Computed values

According to r²SCAN, WNb6 (I4/mmm) has a unit cell volume (14 atoms) of 246.7 Å³ and a volume per atom of 17.62 Å³. At the SevenNet-0 (machine-learned potential) level, Au1 Pd2 V1 (Cmcm, No. 63) (remark: not the ground state) shows a unit cell volume (16 atoms) of 249.5 Å³. At the GGA-PBEsol level, PbCdSn2TeSe3 (C2) shows a unit cell volume of 867.0 Å³ and a number of atoms in the cell of 32. According to r²SCAN, Bi5 Na14 (C2/m, No. 12) has a unit cell volume of 1091 Å³ and a number of formula units Z of 2.